DFT results

Q: What does DFT-r2SCAN give for orthorhombic Ca3ScGe4 [Pmm2, No. 25]?
A: The unit cell volume is 184.3 Å³ and the number of formula units Z is 1.

Q: What does DFT-r2SCAN give for Heusler UPd2Pb?
A: The unit cell volume (Z = 4) is 333.6 Å³.

Task: estimate the DFT-PBEsol result for tetragonal ordered Ta1.5Nb0.5Mo [P4/mmm, No. 123].
Answer: unit cell volume (6 atoms) 100.3 Å³

Task: estimate the DFT-PBEsol result for monoclinic RuCuAl4 [C2/m, No. 12].
Answer: unit cell volume (Z = 2) 166.2 Å³